{"formula": "KMoP2O7", "sg": "No. 14", "xc": "r2SCAN+U", "elastic constant (C11) [GPa]": 71.2, "elastic constant (C12) [GPa]": 36.4, "elastic constant (C13) [GPa]": 20.4, "elastic constant (C22) [GPa]": 115, "elastic constant (C23) [GPa]": 19.8, "elastic constant (C33) [GPa]": 144}
{"formula": "Hf5Fe4Ir", "sg": "P4/mmm", "xc": "r2SCAN meta-GGA", "elastic constant (C11) [GPa]": 297, "elastic constant (C12) [GPa]": 98.4, "elastic constant (C13) [GPa]": 106, "elastic constant (C33) [GPa]": 303, "elastic constant (C44) [GPa]": 66.6, "elastic constant (C66) [GPa]": 70.5}
{"formula": "hafnium zinc nitride Hf6Zn6N", "sg": "No. 227", "xc": "r2SCAN meta-GGA", "elastic constant (C11) [GPa]": 218, "elastic constant (C12) [GPa]": 77.5, "elastic constant (C44) [GPa]": 68.6}
{"formula": "CrPO4", "sg": "Pnma", "xc": "r2SCAN+U", "elastic constant (C44) [GPa]": 106, "elastic constant (C55) [GPa]": 66.9, "elastic constant (C66) [GPa]": 114}
{"formula": "CaV(AsO4)2", "sg": "C2/m", "xc": "r2SCAN+U", "elastic constant (C11) [GPa]": 101, "elastic constant (C12) [GPa]": 55.8, "elastic constant (C13) [GPa]": 31.3, "elastic constant (C22) [GPa]": 221, "elastic constant (C23) [GPa]": 54.8, "elastic constant (C33) [GPa]": 107}
{"formula": "manganese cobalt phosphide Mn3CoP2", "sg": "No. 26", "xc": "r2SCAN meta-GGA", "elastic constant (C44) [GPa]": 114, "elastic constant (C55) [GPa]": 95.4, "elastic constant (C66) [GPa]": 121}
{"formula": "PtVSe4", "sg": "Cm", "xc": "r2SCAN+rVV10", "elastic constant (C46) [GPa]": -5.6}
{"formula": "strontium zirconium nitride SrZr2N3", "sg": "No. 71", "xc": "r2SCAN meta-GGA", "elastic constant (C11) [GPa]": 207, "elastic constant (C12) [GPa]": 83.3, "elastic constant (C13) [GPa]": 86.9, "elastic constant (C22) [GPa]": 341, "elastic constant (C23) [GPa]": 119, "elastic constant (C33) [GPa]": 288}
{"formula": "Dy-Ni-Ga compound Dy6Ni2Ga", "sg": "No. 71", "xc": "r2SCAN meta-GGA", "elastic constant (C11) [GPa]": 90.8, "elastic constant (C12) [GPa]": 39.9, "elastic constant (C13) [GPa]": 54.5, "elastic constant (C22) [GPa]": 99.1, "elastic constant (C23) [GPa]": 39.4, "elastic constant (C33) [GPa]": 98.6}
{"formula": "Ba5TiN4F2", "sg": "No. 38", "xc": "r2SCAN meta-GGA", "elastic constant (C44) [GPa]": 12.9, "elastic constant (C55) [GPa]": 17.3, "elastic constant (C66) [GPa]": 20.0}
{"formula": "Ni-Rh-Pt compound NiRh4Pt4", "sg": "No. 139", "xc": "r2SCAN meta-GGA", "elastic constant (C11) [GPa]": 417, "elastic constant (C12) [GPa]": 135, "elastic constant (C13) [GPa]": 197, "elastic constant (C33) [GPa]": 365, "elastic constant (C44) [GPa]": 135, "elastic constant (C66) [GPa]": 88.3}
{"formula": "Pd-Pt-Cu-Zn compound PdPtCuZn", "sg": "No. 216", "xc": "r2SCAN meta-GGA", "elastic constant (C11) [GPa]": 230, "elastic constant (C12) [GPa]": 168, "elastic constant (C44) [GPa]": 103}
{"formula": "yttrium manganese aluminum carbide YMn2Al2C", "sg": "No. 123", "xc": "r2SCAN meta-GGA", "elastic constant (C11) [GPa]": 210, "elastic constant (C12) [GPa]": 43.3, "elastic constant (C13) [GPa]": 60.5, "elastic constant (C33) [GPa]": 183, "elastic constant (C44) [GPa]": 79.2, "elastic constant (C66) [GPa]": 74.8}
{"formula": "calcium iridium palladium germanide Ca2IrPd3Ge4", "sg": "No. 115", "xc": "r2SCAN meta-GGA", "elastic constant (C11) [GPa]": 151, "elastic constant (C12) [GPa]": 73.6, "elastic constant (C13) [GPa]": 96.5, "elastic constant (C33) [GPa]": 171, "elastic constant (C44) [GPa]": 43.8, "elastic constant (C66) [GPa]": 47.8}
{"formula": "MnRh2Te2Se2", "sg": "No. 12", "xc": "r2SCAN meta-GGA", "elastic constant (C46) [GPa]": -0.1}
{"formula": "Pd6AgSb", "sg": "P4/mmm", "xc": "r2SCAN meta-GGA", "elastic constant (C11) [GPa]": 238, "elastic constant (C12) [GPa]": 96.8, "elastic constant (C13) [GPa]": 149, "elastic constant (C33) [GPa]": 188, "elastic constant (C44) [GPa]": 56.9, "elastic constant (C66) [GPa]": 4.6}
{"formula": "Tb4SiBr6", "sg": "No. 55", "xc": "r2SCAN+rVV10", "elastic constant (C11) [GPa]": 25.4, "elastic constant (C12) [GPa]": 19.8, "elastic constant (C13) [GPa]": 9.2, "elastic constant (C22) [GPa]": 29.8, "elastic constant (C23) [GPa]": 9.9, "elastic constant (C33) [GPa]": 59.3}
{"formula": "Eu-Ir-Ga compound Eu2IrGa3", "sg": "No. 194", "xc": "r2SCAN meta-GGA", "elastic constant (C11) [GPa]": 122, "elastic constant (C12) [GPa]": 40.5, "elastic constant (C13) [GPa]": 56.0, "elastic constant (C33) [GPa]": 181, "elastic constant (C44) [GPa]": 62.2}
{"formula": "yttrium manganese iron boride YMnFeB2", "sg": "No. 119", "xc": "r2SCAN meta-GGA", "elastic constant (C11) [GPa]": 235, "elastic constant (C12) [GPa]": 125, "elastic constant (C13) [GPa]": 68.1, "elastic constant (C33) [GPa]": 174, "elastic constant (C44) [GPa]": 110, "elastic constant (C66) [GPa]": 150}
{"formula": "NiCr2Ti3(PO4)6", "sg": "No. 1", "xc": "r2SCAN+U", "elastic constant (C44) [GPa]": 62.8, "elastic constant (C55) [GPa]": 58.3, "elastic constant (C66) [GPa]": 58.3, "elastic constant (C14) [GPa]": -1.3, "elastic constant (C15) [GPa]": 11.6, "elastic constant (C16) [GPa]": -4.3}
{"formula": "NbPdCu", "sg": "P-6m2", "xc": "r2SCAN meta-GGA", "elastic constant (C11) [GPa]": 302, "elastic constant (C12) [GPa]": 186, "elastic constant (C13) [GPa]": 101, "elastic constant (C33) [GPa]": 371, "elastic constant (C44) [GPa]": 40.0}
{"formula": "Zr4AuC2P", "sg": "No. 187", "xc": "r2SCAN meta-GGA", "elastic constant (C11) [GPa]": 277, "elastic constant (C12) [GPa]": 98.7, "elastic constant (C13) [GPa]": 117, "elastic constant (C33) [GPa]": 279}
{"formula": "zinc scandium indium sulfide ZnScInS4", "sg": "No. 74", "xc": "r2SCAN meta-GGA", "elastic constant (C11) [GPa]": 132, "elastic constant (C12) [GPa]": 42.5, "elastic constant (C13) [GPa]": 60.3, "elastic constant (C22) [GPa]": 139, "elastic constant (C23) [GPa]": 66.8, "elastic constant (C33) [GPa]": 110}
{"formula": "La-Ir-Ag compound La4Ir2Ag", "sg": "No. 166", "xc": "r2SCAN+rVV10", "elastic constant (C11) [GPa]": 77.5, "elastic constant (C12) [GPa]": 30.6, "elastic constant (C13) [GPa]": 23.7, "elastic constant (C33) [GPa]": 32.7, "elastic constant (C44) [GPa]": 13.0, "elastic constant (C14) [GPa]": 6.9}